GeBi2S2Te2 (I-4m2); GGA-PBE; volume of the conventional unit cell: 400.5 Å³; number of atoms in the cell: 14